DFT results

TiV2O6 [C2/m]
functional: r2SCAN+U
hole mass (along b): 2.1 m_e
hole mass (along a): 30 m_e

K3MnO4 (potassium hypomanganate) [I-42m]
functional: r2SCAN+U
hole mass (in the ab plane): 4.0 m_e

Li2CeBiS4 [P2/m]
functional: r²SCAN
hole mass (along b): 16 m_e

Sr3NiRu2O9 [P-3m1]
functional: r2SCAN+U
hole mass (in the ab plane): 2.6 m_e

GaSnIrS2 [Cm]
functional: r²SCAN
hole mass (along b): 0.35 m_e
hole mass (at 8° from c): 0.58 m_e
hole mass (at 8° from the normal to the bc plane): 2.2 m_e

BaCuSi2O6 (Han purple) [I4/mmm]
functional: r²SCAN
hole mass (in the ab plane): 14 m_e

KAg2InF6 [P21/c]
functional: r²SCAN
hole mass (along b): 5.9 m_e
hole mass (at 10° from a): 9.8 m_e

C10H18MnN2O8 [P21/c]
functional: r2SCAN+rVV10
hole mass (along b): 6.7 m_e